Computed values

Rh(001) on LaScO3(100) (orthorhombic perovskite structure); r2SCAN+rVV10 (remark: this method failed a lab check: a work of adhesion's change between two substrates); work of separation W_sep 1.94 J m⁻²; adhesion energy Wad (capped at twice the metal's surface energy) 1.94 J m⁻²; equilibrium contact angle 112 deg
IrO2(101) [P4_2/mnm]/CaAgAs(10-10) [P-62m] junction; r2SCAN+rVV10 (remark: this method failed a lab check: work of separation); work of separation W_sep 2.03 J m⁻²
MoS2(0001) [P6_3/mmc]/MgF2(100) [P4_2/mnm] junction, fit 2; r2SCAN+rVV10; work of separation W_sep 0.197 J m⁻²; shortest nearest-neighbor distance across the interface 3.01 Å; interfacial dipole 0.0204 eV
Pmc21 AlGaN2(110) [wurtzite (10-10)] on I41/amd YVO4(110), fit 2; r2SCAN+rVV10; work of separation W_sep 1.61 J m⁻²; shortest nearest-neighbor distance across the interface 1.80 Å; interfacial dipole 0.354 eV
SiO2(001) [P4_12_12]/MnS(100) [Fm-3m] junction; r2SCAN+rVV10; work of separation W_sep 0.223 J m⁻²; shortest nearest-neighbor distance across the interface 2.00 Å; interfacial dipole 0.581 eV
AgGaS2(101) [I-42d]/ZrOS(100) [P2_13] junction; r2SCAN+rVV10; work of separation W_sep 1.37 J m⁻²; shortest nearest-neighbor distance across the interface 2.32 Å; interfacial dipole 1.09 eV
BaF2(110) [Fm-3m]/RbTbS2(10-14) [R-3m] junction; r2SCAN+rVV10; work of separation W_sep 0.771 J m⁻²; shortest nearest-neighbor distance across the interface 2.25 Å; interfacial dipole -1.30 eV
Pm-3m CsCl(110) on P-4m2 AlGaAs2(100) [zincblende (110)]; r2SCAN+rVV10; work of separation W_sep 0.32 J m⁻²; shortest nearest-neighbor distance across the interface 2.87 Å; interfacial dipole -2.84 eV
LaRu2(100) [Fd-3m]/Ba2HfS4(001) [I4/mmm] junction; r2SCAN+rVV10 (remark: this method failed a lab check: work of separation); work of separation W_sep 1.31 J m⁻²
Ca2Sn(001) [Pnma]/TiO2(101) [I4_1/amd] junction; r2SCAN+rVV10; work of separation W_sep 1.43 J m⁻²; shortest nearest-neighbor distance across the interface 2.18 Å; interfacial dipole -2.37 eV
Pt3Si(10-1) [C2/m]/CuBSe2(101) [I-42d] junction; r2SCAN+rVV10 (remark: this method failed a lab check: work of separation); work of separation W_sep 1.68 J m⁻²
Pnma Cr3C2(001) on P63/mmc Be(0001); r2SCAN+rVV10; work of separation W_sep 4.19 J m⁻²; shortest nearest-neighbor distance across the interface 1.97 Å; contact potential difference (CPD) -0.68 eV
Ni(001) on top of rutile-type SnO2(110); r2SCAN+rVV10 (remark: this method failed a lab check: a work of adhesion's change between two substrates); work of separation W_sep 2.04 J m⁻²; adhesion energy Wad (capped at twice the metal's surface energy) 2.04 J m⁻²; equilibrium contact angle 108 deg
YPt3(100) [Pm-3m]/BaTiO3(100) [P4mm] junction; r2SCAN+rVV10 (remark: this method failed a lab check: work of separation); work of separation W_sep 2.87 J m⁻²
As2Te3(001) [C2/m]/Bi2Se3(0001) [R-3m] junction; r2SCAN+rVV10; work of separation W_sep 0.28 J m⁻²; shortest nearest-neighbor distance across the interface 3.21 Å
LaCuO3(11-20) [R-3c]/ZnS(110) [F-43m] junction; r2SCAN+rVV10 (remark: this method failed a lab check: work of separation); work of separation W_sep 1.31 J m⁻²
Fm-3m LaMg3(111) on P42/mnm MgF2(100), fit 4; r2SCAN+rVV10 (remark: this method failed a lab check: work of separation); work of separation W_sep 0.757 J m⁻²
KF(100) [Fm-3m]/MnS(100) [Fm-3m] junction; r2SCAN+rVV10; work of separation W_sep 0.533 J m⁻²; shortest nearest-neighbor distance across the interface 2.20 Å; interfacial dipole -3.13 eV
YbSi2(11-20) [P6/mmm]/Er(0001) [P6_3/mmc] junction; r2SCAN+rVV10; work of separation W_sep 2.38 J m⁻²; shortest nearest-neighbor distance across the interface 2.72 Å; contact potential difference (CPD) 0.62 eV
MgCl2(0001) [P-3m1]/SnSe(100) [Pnma] junction; r2SCAN+rVV10; work of separation W_sep 0.234 J m⁻²; shortest nearest-neighbor distance across the interface 3.66 Å; interfacial dipole -0.152 eV
HfO2(11-1) [P2_1/c]/Y2SiO5(10-1) [C2/c] junction; r2SCAN+rVV10; work of separation W_sep 1.65 J m⁻²; shortest nearest-neighbor distance across the interface 2.05 Å; interfacial dipole 0.36 eV
Al(111) [Fm-3m]/MoS2(0001) [P6_3/mmc] junction; r2SCAN+rVV10 (remark: this method failed a lab check: work of separation); work of separation W_sep 0.478 J m⁻²
Ga2O3(100) [C2/m]/CuI(100) [F-43m] junction; r2SCAN+rVV10; work of separation W_sep 0.37 J m⁻²; shortest nearest-neighbor distance across the interface 2.07 Å; interfacial dipole -0.91 eV
Fm-3m Cu(100) on R-3m Ba3Nb2O8(01-12), fit 3; r2SCAN+rVV10 (remark: this method failed a lab check: work of separation); work of separation W_sep 0.723 J m⁻²
TiAl(101) on top of CrB-type NbB(111); r2SCAN+rVV10; work of separation W_sep 3.93 J m⁻²; adhesion energy Wad (capped at twice the metal's surface energy) 3.93 J m⁻²; equilibrium contact angle 23 deg; metal–substrate distance 1.86 Å
Cu2SnS3(010) [Cc]/ZnS(110) [F-43m] junction; r2SCAN+rVV10; work of separation W_sep 1.31 J m⁻²; shortest nearest-neighbor distance across the interface 2.29 Å; interfacial dipole 0.359 eV
InGaP2(100) [P-4m2] [zincblende (110)]/RuP2(101) [Pnnm] junction; r2SCAN+rVV10; work of separation W_sep 1.62 J m⁻²; shortest nearest-neighbor distance across the interface 2.19 Å; interfacial dipole -0.122 eV
C2/c Cu6Sn5(100) on Fm-3m Au(110); r2SCAN+rVV10; work of separation W_sep 2.28 J m⁻²; shortest nearest-neighbor distance across the interface 2.57 Å; contact potential difference (CPD) -0.474 eV
Cu(001) on C-ended WC(0001) (tungsten carbide structure); r2SCAN+rVV10; work of separation W_sep 4.81 J m⁻²; adhesion energy Wad (capped at twice the metal's surface energy) 4.04 J m⁻²; equilibrium contact angle 0 deg; metal–substrate distance 1.34 Å [experimental value: Cu on WC: work of adhesion 2.5 J/m² (1373 K, liquid metal, nonreactive, contact angle)]
SnO(001) [P4/nmm]/ZnGeP2(100) [I-42d] junction; r2SCAN+rVV10; work of separation W_sep 0.52 J m⁻²; shortest nearest-neighbor distance across the interface 2.66 Å; interfacial dipole -0.46 eV
ZnSiAs2(110) [I-42d]/ZnS(110) [F-43m] junction; r2SCAN+rVV10; ideal work of separation 1.44 J m⁻²; distance between the closest film and substrate atoms 2.24 Å; interfacial dipole 0.09 eV
Pnma MoO3(100) on P42/mnm TiO2(110); r2SCAN+rVV10; work of separation W_sep 0.20 J m⁻²; shortest nearest-neighbor distance across the interface 2.59 Å; interfacial dipole 0.03 eV